Simulation summary

[r2SCAN meta-GGA] Pt2AgIn (space group I4/mmm): total spin moment per formula unit = 0.00 μB
[r2SCAN meta-GGA] V3BN (space group P-3m1): magnetic moment = 0.00 μB/formula unit
[PBEsol+U+D4] NpSeO5 (space group P2_1/m) (remark: other calculations of this phase find no net moment): total magnetic moment = 1.00 μB/formula unit
[r2SCAN meta-GGA] TiV4W8Hg2 intermetallic (space group C2/m): total spin moment per formula unit = 0.00 μB
[r2SCAN meta-GGA] sodium potassium manganese fluoride NaKMnF4 (space group I4mm) (remark: another spin order may be lower): total spin moment = 5.00 μB/formula unit
[r2SCAN+U] thallium cadmium cobalt fluoride Tl2CdCoF6 (space group P2/m): net magnetic moment = 0.00 μB per formula unit
[HSE06 hybrid DFT] lanthanum iron nitride LaFeN2 (space group P3_121) (remark: other calculations of this phase find no net moment): magnetic moment per formula unit = 3.0 μB
[HSE06 hybrid DFT] RuCo8 (space group I4/mmm) (remark: doubtful: the cell isn't fully relaxed; another spin order may be lower): total spin moment = 17.46 μB/formula unit
[r2SCAN+U] Ni6OF10 (space group P-1): magnetic moment = 0.00 μB per formula unit
[PBEsol+SOC] NpTe (space group Pm-3m): total magnetic moment = 4.33 μB/formula unit
[r2SCAN+rVV10] Ca2SBr2 (space group P-3m1): magnetic moment = 0.00 μB/formula unit
[r2SCAN+rVV10] Tl4BaV2O8 (space group I41/a): net moment = 0.00 μB/formula unit
[r2SCAN+U] yttrium nickel iron oxide Y2NiFeO6 (space group P2_1/c): total spin moment = 6.0 μB per formula unit
[DD-RSH-CAM] potassium ruthenium fluoride KRuF6 (space group P312) (remark: another spin order may be lower): M_tot per f.u. = 3.00 μ_B
[RPBE] CaFeSi2O6 (space group C2/c) (remark: in its own antiferromagnetic order): net moment per formula unit = 0.00 μB
[DFT-LDA] Co3Ag3Sn2 intermetallic (space group R3m) (remark: another spin order may be lower): total magnetization = 2.97 μB per formula unit
[r2SCAN+rVV10] Cs3Mn2GeCl9 (space group Amm2): magnetic moment = 0.00 μB per formula unit
[HSE06 hybrid DFT] Pb3Zn3WO6(PO4)2 (space group P321): total spin moment per formula unit = 0.00 μB
[r2SCAN meta-GGA] calcium titanium oxide Ca3TiO5 (space group P4/nmm): magnetic moment = 0.00 μB per formula unit
[r2SCAN+rVV10] indium chloride InCl (space group Pm-3m): net moment per formula unit = 0.00 μB
[r2SCAN meta-GGA] potassium cobalt zinc fluoride K2CoZnF6 (space group P4/mmm): magnetic moment = 0.00 μB/formula unit
[PBE+U] iron nickel vanadium oxide FeNiV2O8 (space group C2/m) (remark: another spin order may be lower): magnetic moment per formula unit = 6.0 μB
[r2SCAN+D4] TaTe2 (space group P-3m1): total magnetization = 0.00 μB per formula unit
[r2SCAN meta-GGA] Na3MoO3F3 (space group R3): net magnetic moment = 0.00 μB per formula unit
[HSE12s] CoPt2Rh12 (space group I4/m) (remark: another spin order may be lower): total magnetic moment = 20.38 μB per formula unit
[HSE06 hybrid DFT] Lu2V2O7 (space group C2/m) (remark: the magnetic order is undecided): magnetic moment = 2.00 μB/formula unit
[r2SCAN meta-GGA] La2Sn3 (space group P-1): total spin moment = 0.00 μB per formula unit
[r2SCAN meta-GGA] cobalt scandium sulfide CoScS (space group F-43m): magnetic moment per formula unit = 0.00 μB
[r2SCAN meta-GGA] K2Pb2Ge2O7 (space group R-3m): net moment = 0.00 μB/formula unit
[DFT (PBE)] lithium copper telluride Li4Cu2Te3 (space group I4/mmm): M_tot per f.u. = 0.00 μ_B
[r2SCAN+rVV10] KCd4P3 (space group P4/mmm): magnetic moment = 0.00 μB/formula unit
[r2SCAN meta-GGA] FeSn2 (space group I4/mcm): net moment = 0.00 μB/formula unit